Formula; Symmetry; Case; Theory; Remark; Result
Al5GaSbAs5; Pmm2; sheared by +4.5% between the [100] and [010] axes; r2SCAN+rVV10; doubtful; electron effective mass 0.34 m_e
smirnite (Bi2O5Te); -; Bi_i, defect formation energy minimized over growth conditions; r2SCAN+rVV10 with HSE06 band edges; further charges may be stable; formation energy with Fermi level in mid gap 2.36 eV
CrFeAs; F-43m; -; r2SCAN; -; "mean Bader charge (Cr) 0.83 e; mean Bader charge (Fe) 0.00 e; mean Bader charge (As) -0.83 e"
Rb2SiS3; C2/m; temperature: 60; Boltzmann equation in r2SCAN; -; "mean lattice thermal conductivity at 60 K by the Boltzmann equation in r2SCAN 3.26 W/(m K); lattice thermal conductivity in its worst direction at 60 K by the Boltzmann equation in r2SCAN 2.50 W/(m K); ratio of the best direction's lattice thermal conductivity to the worst's at 60 K by the Boltzmann equation in r2SCAN 1.71; mean width of the phonons, as a share of their frequency, at 60 K by the Boltzmann equation in r2SCAN 0.97 %; share of the lattice thermal conductivity that is tunnelling between modes at 60 K by the Boltzmann equation in r2SCAN 1.23 %"